VP2O7 in Fdd2, no. 43 by DFT (r2SCAN) -> E_form -2.40 eV per atom
Mn3SeS2 in P63/mmc by r2SCAN+rVV10 -> E_form -1.03 eV per atom
Mo3ReS5Te2Se in Pm, no. 6 by DFT (LDA) (remark: doubtful: it includes the strain energy of another functional's geometry) -> E_form -0.67 eV per atom
MnNbSbO6 in P312 by r2SCAN+U -> E_form -2.22 eV per atom
BaGa7 in P4/mmm, no. 123 by DFT (r2SCAN) -> E_form -0.33 eV per atom
In3GaS4 in P1, no. 1 by DFT (PBE) -> E_form -0.54 eV per atom
Th2(CN2)N2 in Cmce, no. 64 by DFT (PBEsol) -> E_form -1.32 eV per atom
KTi2Ni3Bi3 in Imm2 by DFT (r2SCAN) -> E_form -0.16 eV per atom
MoSi2-type Hf2Cu in I4/mmm, no. 139 by DFT (PBE) (remark: doubtful: it includes the strain energy of another functional's geometry) -> E_form -0.16 eV per atom
lead palladium oxide in Imma, no. 74 by hybrid DFT (HSE06) -> E_form -0.81 eV per atom
MnPdCl6 in P-31m by r2SCAN+U+rVV10 -> E_form -0.90 eV per atom
SrMg5Sn3 in Amm2, no. 38 by DFT (r2SCAN) -> E_form -0.34 eV per atom
WSeTe in P-3m1, P-3m1 order with 14% unlike pairs by rev-vdW-DF2 -> E_form -0.27 eV per atom
hafnium germanate in Cmmm, no. 65 by DFT (LDA) (remark: doubtful: it includes the strain energy of another functional's geometry) -> E_form -2.86 eV per atom
VRhP in Pnma, no. 62 by DFT (PBE) -> E_form -0.80 eV per atom
Pd6Pt9P2 in R-3, no. 148 by DFT (r2SCAN) -> E_form -0.18 eV per atom
La3InAl2H18 in P-3, no. 147 by DFT (r2SCAN) -> E_form -0.34 eV per atom
Mn3OsO6 in R3 by r2SCAN+U -> E_form -1.75 eV per atom
Pt2GeSi in P4mm, no. 99 by DFT (PBEsol) -> E_form -0.53 eV per atom
CrTe2I in Cmcm, no. 63 by r2SCAN+rVV10 -> E_form -0.39 eV per atom
Cs2BiIO6 in Fm-3m, no. 225 by r2SCAN+rVV10 -> E_form -1.14 eV per atom
Mn2PF in Pm, no. 6 by DFT (PBE) -> E_form -0.83 eV per atom
Li7NdC2 in P4/mmm, no. 123 by r2SCAN+rVV10 -> E_form -0.02 eV per atom
Ca2VCl6 in R-3, no. 148 by DFT (PBE) -> E_form -2.02 eV per atom
RaCaGe in Pnma, no. 62 by DFT (r2SCAN) -> E_form -0.62 eV per atom
VTaO4 in I-4m2, no. 119 by DFT (PBE) (remark: doubtful: it includes the strain energy of another functional's geometry) -> E_form -2.56 eV per atom
beta-silver iodide by PET-OMAD-S (machine-learned potential) -> E_form -0.30 eV per atom [experiment: formation enthalpy = -61.8 kJ/mol (iodargyrite, 298 K)]
Ti2Nb4HgSn in Pmmm, no. 47 by DFT (r2SCAN) -> E_form -0.11 eV per atom
Al3PAs2 in I-4m2, no. 119 by DFT (LDA) -> E_form -0.51 eV per atom
Tb2Mg3Ni3 in Cmmm, no. 65 by DFT (PBEsol) -> E_form -0.18 eV per atom
Lu(BF4)F2 in P-4m2, no. 115 by DFT (r2SCAN) -> E_form -3.61 eV per atom
LaCoSn2 in Cmcm, no. 63 by DFT (PBEsol) -> E_form -0.56 eV per atom